r2SCAN predicts that Rh2Sc2Zn (C2/c) has an absorption of a small sphere in water (400 to 700 nm) of 12 μm²/μm³ and an absorption of a small sphere in water (700 to 1350 nm) of 5.6 μm²/μm³. r2SCAN predicts that BaCa2Zn (I4/mmm) has an absorption of a small sphere in water (400 to 700 nm) of 47 μm²/μm³ and an absorption of a small sphere in water (700 to 1350 nm) of 6.1 μm²/μm³. r2SCAN gives Ag2In9Y3 (Immm) an absorption of a small sphere in water (400 to 700 nm) of 11 μm²/μm³ and an absorption of a small sphere in water (700 to 1350 nm) of 3.9 μm²/μm³. r2SCAN predicts that Ba2Ni2Zn (Immm) has an absorption of a small sphere in water (400 to 700 nm) of 20 μm²/μm³ and an absorption of a small sphere in water (700 to 1350 nm) of 6.5 μm²/μm³. r2SCAN gives Ru2Al9 (P21/c) an absorption of a small sphere in water (400 to 700 nm) of 11 μm²/μm³ and an absorption of a small sphere in water (700 to 1350 nm) of 5.3 μm²/μm³. r2SCAN predicts that CoFeRh2Ta2Zn2 (P-4m2) has an absorption of a small sphere in water (400 to 700 nm) of 8.9 μm²/μm³ and an absorption of a small sphere in water (700 to 1350 nm) of 4.4 μm²/μm³. r²SCAN+rVV10 predicts that S4TaW (Cmm2) has an absorption of a small sphere in water (400 to 700 nm) of 2.9 μm²/μm³ and an absorption of a small sphere in water (700 to 1350 nm) of 5.7 μm²/μm³. r2SCAN predicts that Pt6CuSn (P4/mmm) has an absorption of a small sphere in water (400 to 700 nm) of 12 μm²/μm³ and an absorption of a small sphere in water (700 to 1350 nm) of 4.3 μm²/μm³. r2SCAN gives CuPd2Zr2 (P4/mbm) an absorption of a small sphere in water (400 to 700 nm) of 14 μm²/μm³ and an absorption of a small sphere in water (700 to 1350 nm) of 6.0 μm²/μm³. r2SCAN gives Ga4Ir3RuY2 (P-4m2) an absorption of a small sphere in water (400 to 700 nm) of 16 μm²/μm³ and an absorption of a small sphere in water (700 to 1350 nm) of 4.7 μm²/μm³. r2SCAN gives GaNiZn2 (P6_3/mmc) an absorption of a small sphere in water (400 to 700 nm) of 12 μm²/μm³ and an absorption of a small sphere in water (700 to 1350 nm) of 6.5 μm²/μm³. r2SCAN predicts that Hf5In2C3 (R-3m) has an absorption of a small sphere in water (400 to 700 nm) of 15 μm²/μm³ and an absorption of a small sphere in water (700 to 1350 nm) of 6.2 μm²/μm³. r2SCAN gives eta-N3Ta2 an absorption of a small sphere in water (400 to 700 nm) of 7.8 μm²/μm³ and an absorption of a small sphere in water (700 to 1350 nm) of 3.1 μm²/μm³. r2SCAN gives Rh6SnTc (P4/mmm) an absorption of a small sphere in water (400 to 700 nm) of 7.4 μm²/μm³ and an absorption of a small sphere in water (700 to 1350 nm) of 2.0 μm²/μm³. r2SCAN gives CaCuF6 (R-3m) an absorption of a small sphere in water (400 to 700 nm) of 21 μm²/μm³ and an absorption of a small sphere in water (700 to 1350 nm) of 8.8 μm²/μm³. r2SCAN predicts that Ni3P (Cmcm) has an absorption of a small sphere in water (400 to 700 nm) of 18 μm²/μm³ and an absorption of a small sphere in water (700 to 1350 nm) of 5.0 μm²/μm³.